Calculated properties

Within rev-vdW-DF2, pilsenite (Bi4Te3) (space group R-3m) is found to have a conventional cell volume (hexagonal axes, Z = 3) of 728.3 Å³.
Within r²SCAN, WCoB (space group Pnma) is found to have a conventional cell volume (12 atoms) of 121.0 Å³.
Within PBEsol, at 300 K with vibrations, on the crystal relaxed again in that, Au (space group Fm-3m) is found to have a conventional cell volume (4 atoms) of 68.96 Å³ and a volume per atom of 17.24 Å³.
beta-iron(II) sulphate was studied in BLYP, where its conventional cell volume equals 307.4 Å³, its number of formula units Z equals 4 and its volume per atom equals 12.81 Å³.
Bi2VSbO8 (space group I-4, #82) was studied in PBEsol, where its conventional cell volume (Z = 2) equals 314.1 Å³.
Within r2SCAN+D4, Cd3HgS2Se2 (space group Pmm2, #25) is found to have a conventional cell volume of 215.4 Å³ and a number of formula units Z of 1.
Within r²SCAN, CsBaSr2Mg7Al9N16 (space group P1, #1) is found to have a conventional cell volume (36 atoms) of 451.4 Å³.
Within r²SCAN, Ca12Zn6In (space group Im-3, #204) is found to have a conventional cell volume (Z = 2) of 1148 Å³.
Within OFR2, TiTaB2 (space group Amm2, #38) is found to have a conventional cell volume of 86.58 Å³, a number of formula units Z of 2 and a volume per atom of 10.82 Å³.
Within PBEsol, HfZr3CN2 (space group Imm2, #44) is found to have a conventional cell volume (Z = 2) of 192.2 Å³ and a volume per atom of 13.73 Å³.
Sr4Hg5La (space group P4/mmm) was studied in HSE06, where its conventional cell volume equals 317.0 Å³ and its number of formula units Z equals 1.
Sr3Ag2In3 (space group Cmcm, #63) was studied in r²SCAN, where its conventional cell volume equals 946.6 Å³ and its number of formula units Z equals 4.
alpha-TiAu was studied in LDA, where its conventional cell volume (4 atoms) equals 64.40 Å³.
AuNiSn2 (space group P-6m2, #187) was studied in AM05, where its conventional cell volume equals 156.1 Å³ and its number of atoms in the cell equals 8.
Na2CoCl4 (space group Pnma) was studied in r2SCAN+U, where its conventional cell volume equals 703.6 Å³ and its number of atoms in the cell equals 28.
Within rigid-ion Morse (force field), TiSiO4 (space group Pmc21) is found to have a conventional cell volume of 228.3 Å³ and a number of atoms in the cell of 12.
Within r²SCAN, CdZnGeSiAs4 (space group I-4, #82) is found to have a conventional cell volume of 372.6 Å³ and a number of formula units Z of 2.
Ga3Al2Bi3Sb2 (space group C2, #5) was studied in PET-OMat-S (machine-learned potential), where its conventional cell volume equals 643.6 Å³, its number of formula units Z equals 2 and its volume per atom equals 32.18 Å³.
Ga3AlNP3 (space group Pmm2, #25) was studied in PBEsol, where its conventional cell volume equals 139.1 Å³ and its number of atoms in the cell equals 8.
La2Pt2O3N (space group Fmmm, #69) was studied in r2SCAN+rVV10, where its conventional cell volume equals 461.3 Å³, its number of formula units Z equals 4 and its volume per atom equals 14.41 Å³.
Within PBEsol, Pt2AgS3 (space group P-3m1) is found to have a conventional cell volume of 215.6 Å³ and a number of atoms in the cell of 12.
CoAu8 (space group I4/mmm) was studied in r2SCAN+rVV10 (remark: not the ground state), where its conventional cell volume (18 atoms) equals 301.2 Å³ and its volume per atom equals 16.73 Å³.
Sc2SbTe (space group R-3m, #166) was studied in r2SCAN+rVV10, where its conventional cell volume (hexagonal axes, 12 atoms) equals 302.6 Å³ and its volume per atom equals 25.22 Å³.
Within PET-OMat-S (machine-learned potential), cubic perovskite CaHfO3 (space group Pm-3m) is found to have a conventional cell volume of 68.95 Å³, a number of atoms in the cell of 5 and a volume per atom of 13.79 Å³.